First-principles data

Ti3HfMn4 (Fmmm) | DFT (r2SCAN) (remark: doubtful; another spin order may be lower) | total spin moment 3.34 μB/formula unit
ScCo2Sn2 (Pmmn) | DFT (r2SCAN) | total spin moment 0.00 μB/formula unit
RbCaAlF6 (Imma) | DFT (r2SCAN) | total spin moment 0.00 μB/formula unit
CoCu2O3 (Cmmm) | DFT (r2SCAN) (remark: not the ground state) | total spin moment 2.55 μB/formula unit
Sc4CoZnAl2 (R-3m) | DFT (r2SCAN) (remark: another spin order may be lower) | total spin moment 0.66 μB/formula unit
MgTl (R-3m) | DFT (r2SCAN) | total spin moment 0.00 μB/formula unit
Tm5Co2Ag (I4/mcm) | revTPSS (remark: 4f moments left out) | total spin moment 0.00 μB/formula unit
In2Mn2O7 (Fd-3m) | PBE+U | total spin moment 6.00 μB/formula unit
GdFe3(BO3)4 (R32) | B3LYP (remark: in its own antiferromagnetic order) | total spin moment 0.00 μB/formula unit
V6CoNi6 (R-3m) | DFT (PBE) (remark: another spin order may be lower) | total spin moment 3.08 μB/formula unit
LaRhSi (P213) | DFT (r2SCAN) | total spin moment 0.00 μB/formula unit
Fe5NiTe6 (P-3m1) | DFT (LDA) (remark: doubtful: it relaxed to a cell whose proportions differ from the given one's by over 8%) | total spin moment 0.28 μB/formula unit
PbW2O8 (P213) | DFT (r2SCAN) | total spin moment 0.00 μB/formula unit
tin monoxide (Cmce) | r2SCAN+rVV10 | total spin moment 0.00 μB/formula unit
VSn2PtS7Te (Cm) | DFT (PBEsol) (remark: another spin order may be lower) | total spin moment 1.29 μB/formula unit
Th2RhAu (Amm2) | DFT (r2SCAN) | total spin moment 0.00 μB/formula unit
Sr5SeS4 (I4/mmm) | DFT (r2SCAN) | total spin moment 0.00 μB/formula unit
cubic perovskite TlNiF3 (Pm-3m) | r2SCAN0 | total spin moment 0.00 μB/formula unit
Tm2GeTe (R-3m) | r2SCAN+rVV10 (remark: 4f moments left out) | total spin moment 0.00 μB/formula unit
LiPbO(OH) (Pc) | r2SCAN+rVV10 | total spin moment 0.00 μB/formula unit
zircon-type ScAsO4 (I41/amd) | r2SCAN+D4 | total spin moment 0.00 μB/formula unit
Tb2Rh4Ga3 (Cmce) | DFT (r2SCAN) (remark: 4f moments left out) | total spin moment 0.00 μB/formula unit
magnesium metaborate (C2/c) | DFT (LDA) | total spin moment 0.00 μB/formula unit
LiMgZnCoMn2O8 (Pmn21) | r2SCAN+U | total spin moment 0.00 μB/formula unit
Na3HgF7 (P1) | DFT (r2SCAN) (remark: the magnetic order is undecided) | total spin moment 0.00 μB/formula unit
Mn3FeP4 (Pm) | RPBE (remark: other calculations of this phase find no net moment) | total spin moment 4.65 μB/formula unit
Re8CuBe5 (P4/mmm) | DFT (r2SCAN) | total spin moment 0.00 μB/formula unit
La3Fe2B2N3 (I4/mmm) | PBEsol+SOC | total spin moment 2.72 μB/formula unit
MnFe2Si (Fm-3m) | r2SCAN+SOC (remark: other calculations of this phase find no net moment) | total spin moment 3.00 μB/formula unit
BiCuI4 (Imma) | hybrid DFT (HSE06) | total spin moment 0.00 μB/formula unit
BiSbTe2 (P3m1) | r2SCAN+rVV10 | total spin moment 0.00 μB/formula unit
MnIr5Al4 (P4/mmm) | DFT (LDA) (remark: other calculations of this phase find no net moment) | total spin moment 4.32 μB/formula unit